| Compound | Symmetry | Case | Functional | Result |
|---|---|---|---|---|
| MoNiAl2 | Fm-3m | - | r²SCAN | softest optical mode frequency at q = 0 (negative if unstable) 190.3 cm⁻¹; λ 1.081; electron MFP at 300 K 2.153 nm |
| tetragonal GaAuSe2 | P42/m, tetragonal | (110)-plane biaxial strain: +2%, cell clamped out of plane | GGA-PBEsol | softest optical mode frequency at q = 0 (negative if unstable) 41.60 cm⁻¹ |
| Zr3Ga | P63/mmc | - | PET-OMat-S (machine-learned potential) | softest optical mode frequency at q = 0 (negative if unstable) 97.03 cm⁻¹ |
| cubic NiIrZrCd | F-43m, cubic | - | optB86b-vdW | softest optical mode frequency at q = 0 (negative if unstable) 123.5 cm⁻¹ |
| orthorhombic BaO2 | Immm, orthorhombic | - | HISS | softest optical mode frequency at q = 0 (negative if unstable) 138.5 cm⁻¹ |
| orthorhombic SiC | Cmmm, orthorhombic | 3 GPa | GFN1-xTB (tight binding) | softest optical mode frequency at q = 0 (negative if unstable) 236.5 cm⁻¹ |
| trigonal Nb2TaSi2C5 | P3m1, trigonal | - | r²SCAN | softest optical mode frequency at q = 0 (negative if unstable) 68.19 cm⁻¹ |
| triclinic C12H4N2Te2 | P-1, triclinic | - | rVV10 | softest optical mode frequency at q = 0 (negative if unstable) 17.57 cm⁻¹ |
| tetragonal NbS | I41md, tetragonal | - | HSE03 | softest optical mode frequency at q = 0 (negative if unstable) 165.4 cm⁻¹ |
| orthorhombic CaO2 | Cmcm, orthorhombic | - | HSE | softest optical mode frequency at q = 0 (negative if unstable) 56.87 cm⁻¹ |
| rhombohedral TiAl2MgO6 | R-3, rhombohedral | - | rigid-ion Morse (force field) | softest optical mode frequency at q = 0 (negative if unstable) 103.5 cm⁻¹ |
| rhombohedral In4HgSb4S | R3m, rhombohedral | uniaxial [1-100] strain of -1% | GGA-PBEsol | softest optical mode frequency at q = 0 (negative if unstable) 16.88 cm⁻¹ |